DFT results

## Ca₈Bi₅As (I4̄)
r2SCAN+rVV10 results
bulk modulus B_0: 40 GPa

## Sr5InAl5 (P-6m2)
r2SCAN results
bulk modulus B_0: 36 GPa

## Sc₂Pt₉Sb (P4/mmm)
r2SCAN results
bulk modulus B_0: 215 GPa

## SrPd₄B (P6/mmm)
r2SCAN results
bulk modulus B_0: 124 GPa